Calculated properties

According to PET-OMat-S+D3(BJ) (machine-learned potential), BST50 (space group Fm3̄m) has a unit cell volume (40 atoms) of 498.1 Å³.